Simulation summary

Within r2SCAN+rVV10 with HSE06 band edges, NdS2(100) covered by SiSe2(110) (remark: 4f levels left out) is found to have a valence band offset (film relative to the substrate) of -1.14 eV and a conduction band offset (film relative to the substrate) of 0.50 eV.
Within r2SCAN+rVV10 with HSE06 band edges, AlAs(110) covered by SrO(100), coincidence cell 2 is found to have a valence band offset (film relative to the substrate) of -1.42 eV and a conduction band offset (film relative to the substrate) of 1.38 eV.
BeTe(100) covered by AlInP2(001) [zincblende (100)], coincidence cell 2 was studied in HSE06 (remark: not checked against measurements), where its valence band offset (film relative to the substrate) equals -0.86 eV and its conduction band offset (film relative to the substrate) equals -1.05 eV.
Within r2SCAN+rVV10 with HSE06 band edges, P42/nmc HfO2(100) on Pnma CaTiO3(010) is found to have a valence band offset (film relative to the substrate) of -0.402 eV and a conduction band offset (film relative to the substrate) of 1.98 eV.
Within r2SCAN+rVV10 with HSE06 band edges, KMgH3(110) covered by hexagonal MoS2(0001) is found to have a valence band offset (film relative to the substrate) of 0.30 eV and a conduction band offset (film relative to the substrate) of -1.87 eV.
Within r2SCAN+rVV10 with dielectric-dependent hybrid r2SCAN band edges, cubic CuI(110) covered by AlSb(110) (remark: not checked against measurements) is found to have a valence band offset (film relative to the substrate) of 0.86 eV and a conduction band offset (film relative to the substrate) of -0.40 eV.
cubic La2O3(110) covered by GaAs(110) was studied in r2SCAN+rVV10 with HSE06 band edges, where its valence band offset (film relative to the substrate) equals 2.79 eV and its conduction band offset (film relative to the substrate) equals -0.816 eV.
Zn3P2(101) covered by Mg2Si(111) was studied in r2SCAN+rVV10 with HSE06 band edges, where its valence band offset (film relative to the substrate) equals -0.21 eV and its conduction band offset (film relative to the substrate) equals -0.85 eV.
Ge2Sb2Te5(0001) covered by Zn2SiO4(21-31) was studied in r2SCAN+rVV10 with HSE06 band edges, where its valence band offset (film relative to the substrate) equals -2.56 eV and its conduction band offset (film relative to the substrate) equals 1.96 eV.
Within r2SCAN+rVV10 with HSE06 band edges, MgCl2(0001) covered by NiCl2(0001) is found to have a valence band offset (film relative to the substrate) of 0.708 eV and a conduction band offset (film relative to the substrate) of -2.06 eV.
P42/nmc HfO2(001) on P4mm BaTiO3(100) was studied in r2SCAN+rVV10 with HSE06 band edges, where its valence band offset (film relative to the substrate) equals -0.940 eV and its conduction band offset (film relative to the substrate) equals 2.08 eV.
Within r2SCAN+rVV10 with HSE06 band edges, Bi2MgO6(101) covered by Ag2GeO3(010) is found to have a valence band offset (film relative to the substrate) of 0.848 eV and a conduction band offset (film relative to the substrate) of 1.02 eV.
Within r2SCAN+rVV10 with HSE06 band edges, FeP2(001) covered by Th3N4(01-15) is found to have a valence band offset (film relative to the substrate) of 0.22 eV and a conduction band offset (film relative to the substrate) of 0.84 eV.
Within r2SCAN+rVV10 with HSE06 band edges, Rb2HgO2(001) covered by KBr(100) is found to have a valence band offset (film relative to the substrate) of -1.90 eV and a conduction band offset (film relative to the substrate) of 0.223 eV.
Within r2SCAN+rVV10 with HSE06 band edges, Ag2ZnSnS4(001) covered by hexagonal CuAlO2(10-10) is found to have a valence band offset (film relative to the substrate) of -1.34 eV and a conduction band offset (film relative to the substrate) of 0.842 eV.
Within r2SCAN+rVV10 with HSE06 band edges, InGaP2(100) [zincblende (110)] covered by Al2TiO5(010) is found to have a valence band offset (film relative to the substrate) of -3.77 eV and a conduction band offset (film relative to the substrate) of -0.83 eV.